Formula  Space group  Theory  Remark  Result
HoOPZn  P4/nmm  r2SCAN meta-GGA  -  volumetric mass density 7.17 g/cm³; decomposition energy (negative if stable) 34 meV/atom
a-Hf0.59Si0.41O1.15N0.57  -  r2SCAN+rVV10  a learned potential made the glass  gravimetric density 6.872 g/cm³; Young's modulus E 130.705 GPa; average number of nearest neighbors per cation 5.122; mean bond length ⟨d⟩ 1.984 Å; formation energy relative to the pure elements -2.695 eV per atom